Task: estimate the r2SCAN meta-GGA result for the (0001) Al2 Si2 Y1 surface [P-3m1].
Answer: E_surf 0.88 J/m2

Q: What does MACE-MPA-0 (machine-learned potential) give for the (010) Ca2 Cl3 O2 surface [C2/m] (film thickness 10.0 Å)?
A: The E_surf is 0.28 J/m2.

Q: What does r2SCAN meta-GGA give for the (001) As1 Ru1 Te1 surface [P21/c] (film thickness 8.8 Å)?
A: The E_surf is 1.10 J/m2.

Q: What does r2SCAN+rVV10 give for the (110) Mn1 Ru1 V1 Zn1 surface [F-43m] (film thickness 8.3 Å) (remark: doubtful)?
A: The E_surf is 2.24 J/m2.

Q: What does BEEF-vdW give for the (10-10) surface of Zr6GeSb2 [P-62m] (19.5 Å film) (remark: doubtful: it includes the strain energy of another functional's geometry)?
A: The E_surf is 1.55 J/m2.

Task: estimate the r2SCAN meta-GGA result for the (001) surface of AuGaSe2 [C2].
Answer: E_surf 0.16 J/m2

Task: estimate the r2SCAN+rVV10 result for the (01-18) B1 C1 P1 Si1 surface [R3m] (remark: may be polar).
Answer: E_surf 2.42 J/m2

Task: estimate the r2SCAN meta-GGA result for the (0001) Ag3 As1 S3 surface [R3c].
Answer: E_surf 0.31 J/m2

Q: What does r2SCAN meta-GGA give for the (110) Ga1 In2 Te3 surface [I4/mmm] (film thickness 9.1 Å)?
A: The E_surf is 0.21 J/m2.

Q: What does r2SCAN meta-GGA give for the (3-1-21) Ga3 S6 Sc1 surface [P-31c]?
A: The E_surf is 0.37 J/m2.

Q: What does r2SCAN meta-GGA give for the (10-10) surface of Sr2Mg17 [P63/mmc] (ending in half a plane of Sr2Mg2 over 2 Mg)?
A: The E_surf is 0.80 J/m2.

Q: What does r2SCAN meta-GGA give for the (010) Ca7 Ge3 N2 surface [Cmmm]?
A: The E_surf is 0.79 J/m2.

Task: estimate the r2SCAN+U+rVV10 result for the (110) F6 Na2 O1 W1 surface [Cm].
Answer: E_surf 0.29 J/m2

Task: estimate the HSEsol result for the (100) B2 C1 Rh2 Y1 surface [I4/mmm] (film thickness 5.6 Å) (remark: doubtful: it includes the strain energy of another functional's geometry).
Answer: E_surf 2.30 J/m2

Task: estimate the r2SCAN meta-GGA result for the (101) Mg2 Sc3 surface [P4/mmm] (ScMg termination above ScMg and 2 Sc).
Answer: E_surf 1.19 J/m2

Q: What does HSE06 hybrid DFT give for the (11-20) Ba1 P2 Pt2 Y1 surface [P-3m1] (film thickness 10.3 Å) (remark: doubtful: it includes the strain energy of another functional's geometry)?
A: The E_surf is 1.16 J/m2.

Task: estimate the r2SCAN meta-GGA result for the (100) surface of Mg2Rh3Al [Cmmm].
Answer: E_surf 1.87 J/m2

Task: estimate the r2SCAN+U+rVV10 result for the (110) surface of VO[BO2F(OH)] [P-1] (remark: perhaps lowered by a distortion).
Answer: E_surf 0.24 J/m2

Task: estimate the r2SCAN meta-GGA result for the (100) Mn1 Si2 Ti1 surface [Pbam] (Ti3Si2 termination above 2 Si).
Answer: E_surf 2.01 J/m2

Task: estimate the r2SCAN meta-GGA result for the (311) surface of α-MnSe [Fm-3m] (ending in half a plane of Se over Mn).
Answer: E_surf 0.54 J/m2

Task: estimate the DFT (PBEsol) result for the (11-20) Co1 Cu1 In3 surface [P3m1] (film thickness 6.6 Å).
Answer: E_surf 1.05 J/m2

Q: What does r2SCAN meta-GGA give for the (121) Ni4 Pt1 surface [I4/m] (Ni4 Pt1 termination above Ni4 Pt1)?
A: The E_surf is 1.94 J/m2.

Q: What does r2SCAN meta-GGA give for the (010) O19 Ru4 Sr7 surface [C2/m] (a half-occupied layer of O termination above Sr7Ru4O7, 12 O and Sr7Ru4O7)?
A: The E_surf is 0.80 J/m2.

Task: estimate the PET-OMat-S (machine-learned potential) result for the (311) Cr1 Rh3 surface [Pm-3m] (film thickness 4.5 Å).
Answer: E_surf 2.43 J/m2

Task: estimate the r2SCAN meta-GGA result for the (10-11) O8 Si3 Sn1 surface [P3221] (remark: perhaps lowered by a distortion).
Answer: E_surf 1.18 J/m2

Task: estimate the DFT-LDA result for the (001) Ti1 V1 surface [P4/nmm] (film thickness 19.3 Å) (remark: doubtful: it includes the strain energy of another functional's geometry).
Answer: E_surf 1.70 J/m2

Task: estimate the r2SCAN+rVV10 result for the (311) Mo4 Se8 Si1 surface [F-43m].
Answer: E_surf 0.76 J/m2

Task: estimate the r2SCAN meta-GGA result for the (103) Fe3 Rh1 surface [I4/mmm].
Answer: E_surf 2.53 J/m2

Q: What does r2SCAN meta-GGA give for the (010) Co2 Fe8 Ga1 surface [C2/m]?
A: The E_surf is 2.43 J/m2.

Q: What does r2SCAN meta-GGA give for the (10-10) Cu2 Mg1 surface [P63/mmc] (film thickness 8.5 Å)?
A: The E_surf is 1.31 J/m2.

Q: What does r2SCAN+rVV10 give for the (321) Ag1 Ca3 Pd12 surface [Im-3m]?
A: The E_surf is 1.62 J/m2.

Q: What does r2SCAN meta-GGA give for the (10-11) surface of Ta6CN2 [P-31m]?
A: The E_surf is 3.01 J/m2.